Computed values

Compound  Symmetry  Functional  Unit cell volume [Å³]  Number of formula units Z
Ag1 Mo1 Nb1 O6  Ima2  DFT (r2SCAN)  571.7  4